Computed values

Task: estimate the r2SCAN with HSE06's shift result for a-As–Sb–Se (27 at.% As, 13 at.% Sb and 60 at.% Se) (remark: a learned potential made the glass).
Answer: index of refraction (n) for 1550 nm light 3.000

Task: estimate the r2SCAN+rVV10 with HSE06 band edges result for I213 Hg3S2Cl2(100) on P42/mnm GeO2(100).
Answer: valence-band offset (Hg3S2Cl2 minus GeO2) 1.40 eV and conduction-band offset (Hg3S2Cl2 minus GeO2) 0.73 eV

Q: What does r2SCAN with HSE06 band edges give for a Mg vacancy defect (VMg) in magnesium orthotellurate [R3] (on the 3a site, fractional coordinates 0, 0, 0.49)?
A: The full width at half maximum of the emission band at room temperature for electron capture at charge -1 is 0.72 eV.

Q: What does r2SCAN+rVV10 give for Ir (110) [Fm-3m]/SrNb2O6 (010) [P21/c]?
A: The shortest nearest-neighbor distance across the interface is 1.95 angstrom and the interface dipole (ID) is 0.922 eV.

Task: estimate the r²SCAN result for pyrite-type manganese diselenide.
Answer: Bader volume averaged over Mn sites 12.6 Å³ and Bader volume averaged over Se sites 26.5 Å³

Task: estimate the r²SCAN result for P in place of N at the interface of Pt(001) on GaN(0001) (0.71×10¹⁴ per cm²) (remark: an idealized interface; this method failed its lab check on Si and Ge).
Answer: dopant energy at the interface relative to that in bulk GaN -2.27 eV

Q: What does HSE06+SOC give for BiIn2S4 [Imma]?
A: The undoped Seebeck coefficient at room temperature in the density-of-states scattering model is 11 uV/K, the undoped Seebeck coefficient at 600 K in the density-of-states scattering model is 20 uV/K and the undoped Seebeck coefficient at 900 K in the density-of-states scattering model is 28 uV/K.

Q: What does HSE give for the Be(1s) photoemission peak of BeZnGe2As4 [I-4]?
A: The VBM-referenced binding energy (BE) is 111.74 eV.

Task: estimate the r2SCAN with HSE06 band edges result for interstitial Li in Bi2(SeO3)3 [P21/c] (remark: further charges may be stable).
Answer: E_ZPL (hole capture, initial charge 0) 3.21 eV, relaxation energy for hole capture in charge state 0 2.00 eV, average phonon energy for hole capture in charge state 0 37 meV, lower bound on the HR factor for hole capture at charge 0 53.8, ΔE_b (classical, nonradiative hole capture, q = 0) 0.18 eV and PL peak position for radiative hole capture by the 0 charge state 1.21 eV

Q: What does r²SCAN give for Na2Li3IrO6 [C2/m]?
A: The magnetic moment on the iridium atom is 0.80 Bohr magnetons.

Task: estimate the r²SCAN result for HfCrAs2 [P-3m1].
Answer: bulk modulus K 106 GPa

Q: What does r²SCAN give for AuGa2/ZnS (110)?
A: The interfacial energy is 0.71 J/m2.

Task: estimate the HSE result for PdFeOTe [P4/nmm] (remark: doubtful: it relaxed to a cell whose proportions differ from the given one's by over 8%).
Answer: softest optical mode frequency at q = 0 (negative if unstable) 37.03 cm-1

Q: What does r2SCAN+U give for orthorhombic Li2NiO2 (at 300 kelvin)?
A: The frequency at which the normalised accumulated lattice thermal conductivity for 100 nm crystallites reaches 50% is 162 cm-1 and the frequency at which the normalised accumulated lattice thermal conductivity for 100 nm crystallites reaches 90% is 295 cm-1.

Task: estimate the r2SCAN+U result for Ca3Fe2Hf2SiO12 [I41/acd].
Answer: Si–O nearest-neighbor distance 1.64 angstrom, Fe–O nearest-neighbor distance 1.88 angstrom, Hf–O nearest-neighbor distance 2.05 angstrom and Ca–O nearest-neighbor distance 2.38 angstrom

Q: What does r²SCAN give for Ba2Au4Zn3Ge [P-4m2]?
A: The V/N is 22.6 Å³ per atom.

Q: What does rVV10 give for AlCoRhNi [Pmmm]?
A: The net magnetic moment μ is 0.55 μB per atom.

In the lab, SrCl2·6H2O (P321) shows a density of 1.96 g/cm³ (trigonal).
Task: estimate the r2SCAN+rVV10 result for SrCl2·6H2O [P321].
Answer: D_calc 2.05 g/cm^3, decomposition energy (negative if stable) 0 meV/atom and cohesive energy 3.70 eV/atom

Q: What does r²SCAN give for V6MnIn [Pm-3]?
A: The mean combined spin moment of each V atom and the polarization it induces is 0.50 Bohr magnetons and the mean combined spin moment of each Mn atom and the polarization it induces is 2.64 Bohr magnetons.

Task: estimate the HSE06+D3 result for InGeTe3 [P-31m].
Answer: Tr(κ_L)/3 of the isotope-pure crystal at room temperature from the phonon Boltzmann equation with HSE06 1.65 W/m-K

Q: What does r2SCAN+rVV10 give for a (20-1)-oriented YAlSe3 surface [Pm] (outermost layer Se (out of AlSe2), subsurface Se and Y and, on the other side, outermost layer AlSe (out of AlSe2), subsurface Se)?
A: The γ_avg is 0.40 J/m2 and the isotropic part of the mean tensile surface stress is -0.1 N/m.

Q: What does r2SCAN+U give for CuFeO3 [R-3]?
A: The calculated VBM–CBM gap is 0.73 eV.

Q: What does r2SCAN+SOC give for AgCuCdGeSe4 [I-4] (remark: The undoped crystal's own electrons and holes change the coefficient by 10 μV/K or more up to 10¹⁸ per cm³ at 300 K, up to 10¹⁹ at 600 K and up to 10²⁰ at 900 K, and the second set's often at heavier doping and lower temperature too. Those values, of which some even have their sign reversed, hang on the gap, and on giving electrons and holes the same relaxation time. r2SCAN usually makes a gap too narrow. HSE06 gives these bands a gap of 0.76 eV)?
A: The Seebeck coefficient α at room temperature without doping is -176 uV/K, the Seebeck coefficient α at 600 K without doping is -103 uV/K and the Seebeck coefficient α at 900 K without doping is -80 uV/K.

Q: What does r²SCAN give for Y2FeIr4P3 [P-4m2]?
A: The per-atom electron population of the occupied Y(4d) states is 2.2, the normalized first moment of the occupied Y 4d projected density of states about E_F is -3.18 eV, the per-atom electron population of the occupied Fe(3d) states is 6.6, the normalized first moment of the occupied Fe 3d projected density of states about E_F is -3.03 eV, the per-atom electron population of the occupied Ir(5d) states is 7.9 and the normalized first moment of the occupied Ir 5d projected density of states about E_F is -3.80 eV.

Q: What does r²SCAN give for SrAl3Ge3 [R-3]?
A: The elastic stiffness constant C15 is -10.6 GPa.

Task: estimate the r²SCAN result for MoW3N8 [P-6m2].
Answer: V/N 9.5 Å³ per atom

Q: What does r²SCAN give for Cu2HgIn2S5 [Cm]?
A: The phonon mean free path at which the normalized cumulative κ_L reaches 0.5 (BTE with r2SCAN, T = 300 K) is 14.4 nm and the relative weight of four-phonon processes in the scattering of heat-conducting phonons at room temperature (r2SCAN Boltzmann transport) is 31.0 %.

Q: What does r2SCAN+rVV10 give for HfRu (110) [Pm-3m]/Si2N2O (010) [Cmc21]?
A: The shortest nearest-neighbor distance across the interface is 2.23 angstrom and the interface dipole (ID) is -0.112 eV.

Q: What does r2SCAN+SOC give for mobile electrons in Bi2S6O21 [P-1] (remark: The electrons are so heavy that they may hop rather than move in bands, which the calculation assumes)?
A: The Seebeck coefficient at 900 K and a carrier concentration of 1e+18 cm⁻³ is -738 uV/K, the Seebeck coefficient at 900 K and a carrier concentration of 1e+19 cm⁻³ is -540 uV/K, the Seebeck coefficient at 900 K and a carrier concentration of 1e+20 cm⁻³ is -340 uV/K and the Seebeck coefficient at 900 K and a carrier concentration of 1e+21 cm⁻³ is -132 uV/K.

Q: What does HSE12s give for a (11-20)-oriented BaIrPdO6 surface [P312] (d_slab = 10.5 Å)?
A: The net magnetic moment μ is 0.00 μB per atom.

Task: estimate the r²SCAN result for Sc3OS [Cmcm].
Answer: per-atom electron population of the occupied Sc(3d) states 1.8, normalized first moment of the occupied Sc 3d projected density of states about E_F -2.14 eV, per-atom electron population of the occupied O(2p) states 5.0, normalized first moment of the occupied O 2p projected density of states about E_F -6.14 eV, per-atom electron population of the occupied S(3p) states 4.8 and normalized first moment of the occupied S 3p projected density of states about E_F -5.56 eV

Q: What does HSE give for Ba2TiSnO6 [Fm-3m]?
A: The calculated minimum direct band gap is 4.54 eV and the calculated SOC-corrected band gap is 4.48 eV.